{"formula": "Ho2Pd2Pb", "sg": "P4/mbm", "xc": "r²SCAN", "unscreened plasma energy of the conduction electrons [eV]": 4.41, "minimum unscreened plasma energy over polarizations [eV]": 3.70, "lowest bulk plasmon energy [eV]": 13.21, "localized surface plasmon resonance quality factor −ε_1/ε_2 at 633 nm": 0.01, "solar absorptance of an opaque sample [%]": 41, "luminous transmittance of a 10 nm thick film [%]": 26}
{"formula": "TmHBrCl", "sg": "P6_3mc", "xc": "r2SCAN+rVV10", "Br quadrupolar coupling constant C_Q (absolute value) [MHz]": 41.3, "highest zero-field quadrupole resonance frequency of the Br nuclei [MHz]": 20.6, "principal EFG component V_zz at the Cl site [×10²¹ V/m²]": 0.52, "asymmetry parameter η of the Cl EFG tensor": 0.00, "Cl quadrupolar coupling constant C_Q (absolute value) [MHz]": 1.03, "highest zero-field quadrupole resonance frequency of the Cl nuclei [MHz]": 0.515}
{"formula": "Pr2Ni2Cd", "sg": "P4/mbm", "xc": "r²SCAN", "closest Ni–Ni contact distance [angstrom]": 2.42, "nearest-neighbour Pr–Ni distance [angstrom]": 2.93, "nearest-neighbour Ni–Cd distance [angstrom]": 3.03}
{"formula": "Ti3Fe2Co", "sg": "P4/mmm", "xc": "r2SCAN + SOC", "magnetocrystalline anisotropy constant [MJ/m³]": -0.064, "magneto-crystalline anisotropy energy E_MCA [meV per magnetic atom]": -0.011, "spin contribution to the magnetization [T]": 0.15}
{"formula": "La4AgIn3", "sg": "P4/mmm", "xc": "r²SCAN", "nearest-neighbour La–Ag distance [angstrom]": 3.31, "nearest-neighbour La–In distance [angstrom]": 3.40}
{"formula": "vanadia (V2O5)", "sg": "C2/m", "case": "interstitial vanadium", "xc": "r2SCAN+rVV10 with HSE06 band edges", "remark": "further charges may be stable", "ZPL energy for electron capture by the +4 charge state [eV]": 1.72, "d_FC (electron capture, initial charge state +4) [eV]": 0.36, "mean energy of the phonons coupled to electron capture by a center of charge +4 [meV]": 66, "lower limit on the Huang–Rhys factor for electron capture by a center of charge +4": 5.4, "emission peak energy for radiative electron capture in charge state +4 [eV]": 1.36}
{"formula": "Zn2Ga3Al7", "sg": "P2/m", "xc": "r²SCAN", "L*": 96, "a* coordinate in CIELAB color space": 0.00, "CIELAB yellow-blue coordinate b*": 0.00, "chroma in the CIE L*a*b* colour space": 0.00}
{"formula": "Zn4Al5", "sg": "I4/mmm", "xc": "r²SCAN", "ratio of absorption cross-section to particle volume for a small sphere suspended in water at wavelengths of 400 to 700 nm [μm²/μm³]": 4.5, "ratio of absorption cross-section to particle volume for a small sphere suspended in water at wavelengths of 700 to 1350 nm [μm²/μm³]": 1.1}
{"formula": "SrMgAl2", "sg": "Cmcm", "xc": "r²SCAN", "bulk modulus B_0 [GPa]": 42}
{"formula": "KCeBr4", "sg": "C2/m", "xc": "r2SCAN+rVV10", "magnetic moment [μ_B/atom]": 0.17}
{"formula": "Ba3LaAu2Ga6", "sg": "P6/mmm", "xc": "r²SCAN", "L*": 76, "a* coordinate in CIELAB color space": -4, "CIELAB yellow-blue coordinate b*": 18, "chroma in the CIE L*a*b* colour space": 18}
{"formula": "Mn2FeGa", "sg": "P4/mmm", "xc": "r²SCAN", "volume dependence of the magnetic moment, ∂ln m/∂ln V": 0.94, "bulk modulus [GPa]": 97.2}
{"formula": "YCuAu", "sg": "Cmcm", "xc": "r²SCAN", "unscreened plasma energy of the conduction electrons [eV]": 4.41, "minimum unscreened plasma energy over polarizations [eV]": 3.73, "lowest bulk plasmon energy [eV]": 11.40, "localized surface plasmon resonance quality factor −ε_1/ε_2 at 633 nm": 0.04, "solar absorptance of an opaque sample [%]": 43, "luminous transmittance of a 10 nm thick film [%]": 32}
{"formula": "Ga5AlP4Bi2", "sg": "Pmm2", "xc": "GGA-PBEsol", "frequency of the lowest Γ-point optical mode (negative values denote imaginary frequencies) [1/cm]": 31.00, "isotropic average of the lattice thermal conductivity tensor at room temperature [W m-1 K-1]": 8.097, "lattice thermal conductivity (κ_xx + κ_yy + κ_zz)/3 at room temperature with one isotope per element [W m-1 K-1]": 8.165}
{"formula": "Cu2TiTe3", "sg": "C2/m", "case": "Ti on Cu's site, site 4i at 0.05 0 0.15, in the growth that favours it most", "xc": "r2SCAN with HSE06 band edges", "remark": "further charges may be stable", "charge-state +1 formation energy (E_F at the VB maximum) [eV]": 0.74, "charge-state 0 formation energy (E_F at the VB maximum) [eV]": 1.03}
{"formula": "MgPt2In", "sg": "Pmm2", "xc": "HSE", "frequency of the lowest Γ-point optical mode (negative values denote imaginary frequencies) [1/cm]": 23.07}
{"formula": "CsK2TlCl4", "sg": "P2/m", "xc": "MACE-MPA-0 (machine-learned potential)", "frequency of the lowest Γ-point optical mode (negative values denote imaginary frequencies) [1/cm]": 16.22}
{"formula": "VPd6Pt2", "sg": "Fmmm", "xc": "r²SCAN", "imaginary part of the dielectric constant due to interband transitions at 3 eV": 11, "imaginary part of the dielectric constant due to interband transitions at 5 eV": 4.9}
{"formula": "Ca4GeN4", "sg": "P2_1/c", "case": "H at an interstitial site (H_i), in the growth limit that most favours this defect", "xc": "r2SCAN with HSE06 band edges", "ΔH_f (E_F = E_VBM + E_g/2) [eV]": 0.24}
{"formula": "HfSeTe", "sg": "P3m1", "case": "+3% biaxial strain parallel to (0001)", "xc": "r2SCAN+D3(BJ)", "out-of-plane strain normal to (0001) [%]": -1.445}
{"formula": "C13H15Fe2O6PS2", "sg": "P-1", "xc": "r2SCAN+rVV10", "principal EFG component V_zz at the P site [×10²¹ V/m²]": -4.95, "asymmetry parameter η of the P EFG tensor": 0.08}
{"formula": "TaPt6Sn", "sg": "P4/mmm", "xc": "r²SCAN", "closest Pt–Pt contact distance [angstrom]": 2.76, "nearest-neighbour Ta–Pt distance [angstrom]": 2.76, "nearest-neighbour Pt–Sn distance [angstrom]": 2.82}
{"formula": "AgCu8", "sg": "I4/mmm", "case": "+2.4% biaxial strain parallel to (001)", "xc": "BEEF-vdW", "V/N [A^3/atom]": 13.2}
{"formula": "B2CS", "sg": "I-42d", "case": "temp. 300 K", "xc": "r²SCAN", "median heat-carrier MFP [nm]": 160, "κ-weighted median phonon speed [km/s]": 7.5, "median lifetime of the phonons responsible for heat conduction [ps]": 21}
{"formula": "Si(001)/CoSi2(001) heterointerface of the sevenfold type with Ge atoms occupying Si sites", "case": "sheet concentration of 1.69×10¹⁴ atoms/cm²", "xc": "HSE", "remark": "the contact is strongly strained; an idealized interface; the same calculation in r2SCAN failed its lab check", "impurity energy at the interface relative to the Si interior [eV]": -0.03, "E(solute at interface) − E(solute in bulk CoSi2) [eV]": -0.62, "energy to move the dopant from the silicon interior to the CoSi2 interior [eV]": 0.59}
{"formula": "SrBi2Se4", "sg": "Cmcm", "xc": "r2SCAN+rVV10", "calculated min. direct gap (incl. SOC) [eV]": 0.21}
{"formula": "Pb12Ta9O20F29", "sg": "I4/m", "xc": "r2SCAN shifted to the HSE06 gap", "refractive index n (λ → ∞)": 1.93, "electronic part of the relative permittivity (ε_el)": 3.73, "real refractive index (589 nm)": 1.97, "Δn (long-wavelength limit)": 0.051, "birefringence (λ = 589 nm)": 0.059, "ν_d": 31}
{"formula": "Na6RhF12", "sg": "P-1", "xc": "r2SCAN shifted to the HSE06 gap", "refractive index n (λ → ∞)": 2.34, "electronic part of the relative permittivity (ε_el)": 5.47, "Δn (long-wavelength limit)": 1.099, "birefringence (λ = 589 nm)": 0.521, "direct absorption onset at α = 1 μm⁻¹ [eV]": 0.77, "calculated excess of the optical onset over the energy gap [eV]": 0.02}
{"formula": "CaZn2F6", "sg": "P-31m", "case": "electrons as charge carriers", "xc": "HSE06 + SOC", "thermopower at 900 K for a doping level of 1e+18 cm⁻³ [uV/K]": -557, "thermopower at 900 K for a doping level of 1e+19 cm⁻³ [uV/K]": -360, "thermopower at 900 K for a doping level of 1e+20 cm⁻³ [uV/K]": -174}
{"formula": "CeSc2In9(BO3)12", "sg": "P-3", "xc": "r²SCAN", "remark": "the magnetic order is undecided", "maximum atomic magnetic moment μ_max [μB]": 0.96, "μ_0M_s [T]": 0.02, "FM stabilisation energy against the most favourable competing order [meV per magnetic atom]": 0.0}
{"formula": "Hf2CrCo3", "sg": "R-3m", "xc": "r²SCAN", "ρλ along the worst axis [×10⁻¹⁶ Ω m²]": 12.8, "degree of transport spin polarisation [%]": 27}
{"formula": "Hf2Ta5Co6", "sg": "R-3m", "xc": "r²SCAN", "magnetic moment [μ_B/atom]": 0.00}